Calculated properties

With DFT (r2SCAN), we obtain for Ga5O12Sc3 (No. 6) a unit cell volume of 229.2 Å³ and a number of formula units Z of 1.
Calculations on PbSi2CGe2 (P3m1) with DFT (r2SCAN) yield a unit cell volume of 122.3 Å³, a number of atoms in the cell of 6 and a volume per atom of 20.39 Å³.
With DFT (r2SCAN), we obtain for Ca3In2O6 (No. 139) a unit cell volume (22 atoms) of 318.5 Å³.
Calculations on FeLi6Pb2 (No. 189) with DFT-PBEsol yield a unit cell volume (Z = 1) of 167.6 Å³.
With DFT (LDA), we obtain for W3MoO8 (Pmm2) a unit cell volume of 134.0 Å³ and a number of formula units Z of 1.
With DFT (r2SCAN), we obtain for CGaZr3 (No. 63) a unit cell volume (20 atoms) of 356.8 Å³.
Calculations on Cs2S (No. 225) with GAM yield a unit cell volume (Z = 4) of 577.1 Å³.
With DFT-PBEsol, we obtain for cubic Rb2Se a unit cell volume of 502.2 Å³ and a number of formula units Z of 4.